Simulation summary

Task: estimate the r²SCAN+U result for Ni2InSbO6 in R3.
Answer: u_rms,∥c(O, 298 K) 0.074 angstrom and rms thermal displacement of O atoms normal to the c axis at 298 K 0.069 angstrom

Q: What does r2SCAN give for Li8NbO6 in P-1?
A: The root-mean-square displacement of oxygen atoms along a at 298 K is 0.080 angstrom, the √⟨u_b²⟩ of O at 298 K is 0.081 angstrom and the u_rms,∥c(O, 298 K) is 0.080 angstrom.

Q: What does r²SCAN+rVV10 give for AgCs2Cl3 in Pnma?
A: The root-mean-square displacement of cesium atoms along a at 298 K is 0.161 angstrom, the √⟨u_b²⟩ of Cs at 298 K is 0.169 angstrom, the u_rms,∥c(Cs, 298 K) is 0.163 angstrom, the root-mean-square displacement of silver atoms along a at 298 K is 0.189 angstrom, the √⟨u_b²⟩ of Ag at 298 K is 0.188 angstrom and the u_rms,∥c(Ag, 298 K) is 0.180 angstrom.

Q: What does r2SCAN give for AuSrO2 in C2/m?
A: The root-mean-square displacement of strontium atoms along a at 298 K is 0.085 angstrom, the √⟨u_b²⟩ of Sr at 298 K is 0.113 angstrom, the u_rms,∥c(Sr, 298 K) is 0.088 angstrom, the root-mean-square displacement of gold atoms along a at 298 K is 0.077 angstrom, the √⟨u_b²⟩ of Au at 298 K is 0.081 angstrom and the u_rms,∥c(Au, 298 K) is 0.101 angstrom.

Q: What does r²SCAN+U give for BaNi2As2O8 in R-3?
A: The u_rms,∥c(Ba, 298 K) is 0.116 angstrom, the rms thermal displacement of Ba atoms normal to the c axis at 298 K is 0.100 angstrom, the u_rms,∥c(Ni, 298 K) is 0.087 angstrom, the rms thermal displacement of Ni atoms normal to the c axis at 298 K is 0.066 angstrom, the u_rms,∥c(As, 298 K) is 0.075 angstrom and the rms thermal displacement of As atoms normal to the c axis at 298 K is 0.064 angstrom.

Task: estimate the r²SCAN+rVV10 result for CuSe2Br in P21/c.
Answer: root-mean-square displacement of bromine atoms along a at 298 K 0.133 angstrom, √⟨u_b²⟩ of Br at 298 K 0.168 angstrom and u_rms,∥c(Br, 298 K) 0.140 angstrom

Q: What does r2SCAN give for GaCu2TbSr2O7 in Ima2?
A: The root-mean-square displacement of strontium atoms along a at 298 K is 0.076 angstrom, the √⟨u_b²⟩ of Sr at 298 K is 0.093 angstrom, the u_rms,∥c(Sr, 298 K) is 0.091 angstrom, the root-mean-square displacement of terbium atoms along a at 298 K is 0.070 angstrom, the √⟨u_b²⟩ of Tb at 298 K is 0.067 angstrom and the u_rms,∥c(Tb, 298 K) is 0.066 angstrom.

Q: What does r2SCAN give for RuAlBa2O6 in R-3m?
A: The u_rms,∥c(O, 298 K) is 0.078 angstrom and the rms thermal displacement of O atoms normal to the c axis at 298 K is 0.079 angstrom.

Task: estimate the r2SCAN result for NbP4O12 in C2/c.
Answer: root-mean-square displacement of niobium atoms along a at 298 K 0.066 angstrom, √⟨u_b²⟩ of Nb at 298 K 0.073 angstrom, u_rms,∥c(Nb, 298 K) 0.082 angstrom, root-mean-square displacement of phosphorus atoms along a at 298 K 0.082 angstrom, √⟨u_b²⟩ of P at 298 K 0.078 angstrom and u_rms,∥c(P, 298 K) 0.094 angstrom

Q: What does r2SCAN give for TlBF4 in Pnma?
A: The root-mean-square displacement of fluorine atoms along a at 298 K is 0.242 angstrom, the √⟨u_b²⟩ of F at 298 K is 0.235 angstrom and the u_rms,∥c(F, 298 K) is 0.239 angstrom.

Q: What does r2SCAN give for FeZrSi in Pnma?
A: The root-mean-square displacement of silicon atoms along a at 298 K is 0.064 angstrom, the √⟨u_b²⟩ of Si at 298 K is 0.063 angstrom and the u_rms,∥c(Si, 298 K) is 0.073 angstrom.

Task: estimate the r2SCAN result for Ti3Cu2O8 in C2/m.
Answer: root-mean-square displacement of copper atoms along a at 298 K 0.078 angstrom, √⟨u_b²⟩ of Cu at 298 K 0.068 angstrom, u_rms,∥c(Cu, 298 K) 0.098 angstrom, root-mean-square displacement of titanium atoms along a at 298 K 0.131 angstrom, √⟨u_b²⟩ of Ti at 298 K 0.079 angstrom and u_rms,∥c(Ti, 298 K) 0.084 angstrom

Task: estimate the r2SCAN result for Cu3In3O8 in P21/c.
Answer: root-mean-square displacement of copper atoms along a at 298 K 0.062 angstrom, √⟨u_b²⟩ of Cu at 298 K 0.083 angstrom, u_rms,∥c(Cu, 298 K) 0.075 angstrom, root-mean-square displacement of indium atoms along a at 298 K 0.075 angstrom, √⟨u_b²⟩ of In at 298 K 0.063 angstrom and u_rms,∥c(In, 298 K) 0.063 angstrom

Task: estimate the r²SCAN+U result for LiCoSO4F in P-1.
Answer: root-mean-square displacement of fluorine atoms along a at 298 K 0.107 angstrom, √⟨u_b²⟩ of F at 298 K 0.104 angstrom and u_rms,∥c(F, 298 K) 0.084 angstrom

Task: estimate the r²SCAN+U result for BaV2P4O14 in P-1.
Answer: root-mean-square displacement of phosphorus atoms along a at 298 K 0.072 angstrom, √⟨u_b²⟩ of P at 298 K 0.072 angstrom, u_rms,∥c(P, 298 K) 0.070 angstrom, root-mean-square displacement of oxygen atoms along a at 298 K 0.095 angstrom, √⟨u_b²⟩ of O at 298 K 0.095 angstrom and u_rms,∥c(O, 298 K) 0.092 angstrom

Task: estimate the r2SCAN result for SrGeTeO6 in P312.
Answer: u_rms,∥c(O, 298 K) 0.088 angstrom and rms thermal displacement of O atoms normal to the c axis at 298 K 0.081 angstrom